DFT results

Q: What does r2SCAN+rVV10 give for Rb2Ni3Se4 (space group Fmmm)?
A: The unit cell volume is 863.6 Å³ and the number of atoms in the cell is 36.

Task: estimate the PBEsol result for cubic lanthanum dihydride.
Answer: unit cell volume 174.9 Å³, number of atoms in the cell 12 and volume per atom 14.57 Å³

Task: estimate the PBE result for chromium(II) hydride (space group Fm-3m, cubic) (remark: not the ground state).
Answer: unit cell volume (12 atoms) 69.49 Å³

Q: What does PET-OMAD-S (machine-learned potential) give for Li4BaAs2 (space group R-3m)?
A: The unit cell volume (hexagonal axes, 21 atoms) is 423.3 Å³.

Q: What does PBE+rVV10L give for NiAs-type molybdenum mononitride (space group P63/mmc, hexagonal)?
A: The unit cell volume is 40.01 Å³ and the number of atoms in the cell is 4.

Q: What does rigid-ion Morse (force field) give for Sn3GeO8 (space group I-42m, tetragonal)?
A: The unit cell volume is 269.6 Å³, the number of formula units Z is 2 and the volume per atom is 11.23 Å³.

Task: estimate the PBE result for Y2Sc5N7 (space group C2/m, monoclinic).
Answer: unit cell volume 349.7 Å³ and number of atoms in the cell 28

Task: estimate the r2SCAN result for ScRuGe (space group P-62m, hexagonal).
Answer: unit cell volume 145.0 Å³ and number of formula units Z 3

Task: estimate the MACE-MPA-0 (machine-learned potential) result for Ta8ZrNb (space group P-1).
Answer: unit cell volume 187.1 Å³, number of atoms in the cell 10 and volume per atom 18.71 Å³

Task: estimate the PBEsol result for Mo3W5 (space group Pmm2).
Answer: unit cell volume 126.5 Å³ and number of formula units Z 1

Q: What does HSE06 give for CoPt (space group Pmma, orthorhombic) (remark: not the ground state)?
A: The unit cell volume is 56.71 Å³ and the number of atoms in the cell is 4.

Q: What does r2SCAN give for Hf2PdN (space group Cmcm, orthorhombic)?
A: The unit cell volume (Z = 4) is 239.0 Å³.